[PET-OMAD-S (machine-learned potential)] HgSn3 (P63/mmc): unit-cell volume = 204.3 Å³, number of atoms in the cell = 8
[GGA-PBEsol] rhombohedral WZrC2 (R-3m, No. 166): unit-cell volume (hexagonal axes, Z = 3) = 135.2 Å³
[SevenNet-0 (machine-learned potential)] ScNb2VB4 (Pm): volume of the unit cell = 90.26 Å³, number of formula units Z = 1
[r²SCAN] monoclinic CuSeO4 (C2/c, No. 15): unit-cell volume (24 atoms) = 343.0 Å³, volume per atom = 14.29 Å³
[r²SCAN] trigonal K4Hf5O12 (P-3m1, No. 164): cell volume = 300.7 Å³, number of formula units Z = 1, volume per atom = 14.32 Å³
[r2SCAN+D3(BJ)] orthorhombic MgCuO2 (Cmme, No. 67): cell volume = 147.4 Å³, number of formula units Z = 4
[GGA-PBEsol] hexagonal La2Ni2I (P-6m2, No. 187): unit cell volume = 124.3 Å³, number of formula units Z = 1, volume per atom = 24.85 Å³
[GGA-PBEsol] cubic LiNiAl2 (Fm-3m, No. 225): volume of the unit cell = 198.3 Å³, number of atoms in the cell = 16
[MACE-MPA-0 (machine-learned potential)] hexagonal K3Cl2Br (P-6m2, No. 187): conventional cell volume = 207.9 Å³, number of atoms in the cell = 6
[r2SCAN+rVV10] La4SiPSe2 (P2/m): unit cell volume = 229.9 Å³, number of atoms in the cell = 8, volume per atom = 28.74 Å³
[r²SCAN] ScHf3 (P63/mmc): unit cell volume (8 atoms) = 181.0 Å³
[GGA-PBE] Mn3Co3Pt2 (P4mm) (remark: not the ground state): conventional cell volume = 106.8 Å³, number of atoms in the cell = 8